Computed values

We ran r²SCAN on AlIrHf (#62) and found that its calculated band gap with spin-orbit coupling is 0.00 eV. We ran r2SCAN+rVV10 on Rb2MgZr2Se6 (C2/m) and found that its quadrupole coupling size (Mg) is 0.734 MHz, its highest NQR line (Mg) is 0.216 MHz, its field gradient Vzz (Zr) is -0.73 ×10²¹ V/m², its field gradient's asymmetry (Zr) is 0.32, its quadrupole coupling size (Zr) is 3.12 MHz and its highest NQR line (Zr) is 0.919 MHz.